Task: estimate the DFT-r2SCAN result for tetragonal Pd4MgCa2Ge3 [P-4m2, #115].
Answer: real part of the dielectric function at 633 nm -9.3 and Im(ε) at 633 nm 10

Q: What does DFT-r2SCAN give for ScCoPdGa [F-43m]?
A: The real part of the dielectric function at 633 nm is -0.15 and the Im(ε) at 633 nm is 14.

Q: What does DFT-r2SCAN give for monoclinic GaIn2F8 [C2/m, #12]?
A: The real part of the dielectric function at 633 nm is 0.00 and the Im(ε) at 633 nm is 0.17.

Q: What does DFT-r2SCAN give for Pd6GeBi2 [Immm]?
A: The real part of the dielectric function at 633 nm is -7.4 and the Im(ε) at 633 nm is 16.

Q: What does DFT-r2SCAN give for hexagonal Ni2YSb [P63/mmc, #194]?
A: The real part of the dielectric function at 633 nm is 2.2 and the Im(ε) at 633 nm is 11.

Q: What does DFT-r2SCAN give for hexagonal Ga3Ni2Sc [P6/mmm, #191]?
A: The real part of the dielectric function at 633 nm is 6.1 and the Im(ε) at 633 nm is 17.

Q: What does r²SCAN+rVV10 give for monoclinic InTl2Se3 [C2/c, #15]?
A: The real part of the dielectric function at 633 nm is 4.8 and the Im(ε) at 633 nm is 14.

Q: What does r²SCAN+rVV10 give for Ba2GaBi3 [Pmm2]?
A: The real part of the dielectric function at 633 nm is 5.1 and the Im(ε) at 633 nm is 15.

Q: What does DFT-r2SCAN give for Mg3Pd2In9 [Immm]?
A: The real part of the dielectric function at 633 nm is -18 and the Im(ε) at 633 nm is 25.

Task: estimate the DFT-r2SCAN result for orthorhombic Zr2B3 [Cmcm, #63].
Answer: real part of the dielectric function at 633 nm 5.7 and Im(ε) at 633 nm 19

Task: estimate the r²SCAN+rVV10 result for orthorhombic BiBa2Sb2 [Immm, #71].
Answer: real part of the dielectric function at 633 nm 2.5 and Im(ε) at 633 nm 12

Task: estimate the DFT-r2SCAN result for cubic ZnFe4Y [F-43m, #216].
Answer: real part of the dielectric function at 633 nm -3.8 and Im(ε) at 633 nm 18

Task: estimate the DFT-r2SCAN result for orthorhombic Rh6Ti5Mg [Immm, #71].
Answer: real part of the dielectric function at 633 nm 6.6 and Im(ε) at 633 nm 15

Q: What does DFT-r2SCAN give for orthorhombic OsTmB4 [Pbam, #55]?
A: The real part of the dielectric function at 633 nm is 9.1 and the Im(ε) at 633 nm is 11.

Task: estimate the DFT-r2SCAN result for TiWTc [Cmcm].
Answer: real part of the dielectric function at 633 nm 13 and Im(ε) at 633 nm 34

Q: What does DFT-r2SCAN give for tetragonal AuAgLaSi2 [I-4m2, #119]?
A: The real part of the dielectric function at 633 nm is 6.4 and the Im(ε) at 633 nm is 15.

Task: estimate the DFT-r2SCAN result for cubic Al12TaMg16 [I-43m, #217].
Answer: real part of the dielectric function at 633 nm -29 and Im(ε) at 633 nm 35

Task: estimate the DFT-r2SCAN result for Ta2MoIr [P4/mmm].
Answer: real part of the dielectric function at 633 nm 15 and Im(ε) at 633 nm 50

Task: estimate the DFT-r2SCAN result for TaVMn2Ir2Al2 [P-4m2].
Answer: real part of the dielectric function at 633 nm 31 and Im(ε) at 633 nm 36

Q: What does DFT-r2SCAN give for orthorhombic AuSrBaGe2Si [Fmmm, #69]?
A: The real part of the dielectric function at 633 nm is 8.4 and the Im(ε) at 633 nm is 18.

Task: estimate the DFT-r2SCAN result for tetragonal PdNiLaSi2 [I-4m2, #119].
Answer: real part of the dielectric function at 633 nm 1.3 and Im(ε) at 633 nm 9.4

Q: What does DFT-r2SCAN give for hexagonal Sn2Sc6Si [P-62m, #189]?
A: The real part of the dielectric function at 633 nm is 4.7 and the Im(ε) at 633 nm is 19.

Task: estimate the DFT-r2SCAN result for Ti4ZnAlN2 [P-6m2].
Answer: real part of the dielectric function at 633 nm 3.6 and Im(ε) at 633 nm 17

Task: estimate the DFT-r2SCAN result for Ca2Rh3As [R-3m].
Answer: real part of the dielectric function at 633 nm -9.1 and Im(ε) at 633 nm 21

Task: estimate the DFT-r2SCAN result for tetragonal PtCaSi3 [I4mm, #107].
Answer: real part of the dielectric function at 633 nm -2.6 and Im(ε) at 633 nm 14

Task: estimate the DFT-r2SCAN result for hexagonal AlZn3Ag3 [P63/m, #176].
Answer: real part of the dielectric function at 633 nm -0.96 and Im(ε) at 633 nm 16

Task: estimate the DFT-r2SCAN result for MnU2N3 [Immm].
Answer: real part of the dielectric function at 633 nm 3.9 and Im(ε) at 633 nm 10

Q: What does DFT-r2SCAN give for orthorhombic IrRu [Pmmn, #59]?
A: The real part of the dielectric function at 633 nm is 1.6 and the Im(ε) at 633 nm is 40.

Q: What does DFT-r2SCAN give for rhombohedral PuS (plutonium monosulfide) [R-3m, #166]?
A: The real part of the dielectric function at 633 nm is -2.3 and the Im(ε) at 633 nm is 14.

Q: What does DFT-r2SCAN give for tetragonal Pt6VHf [P4/mmm, #123]?
A: The real part of the dielectric function at 633 nm is 16 and the Im(ε) at 633 nm is 33.

Task: estimate the DFT-r2SCAN result for orthorhombic In3Ir2 [Immm, #71].
Answer: real part of the dielectric function at 633 nm -3.5 and Im(ε) at 633 nm 11

Q: What does DFT-r2SCAN give for tetragonal PtYSi3 [I4mm, #107]?
A: The real part of the dielectric function at 633 nm is 1.6 and the Im(ε) at 633 nm is 24.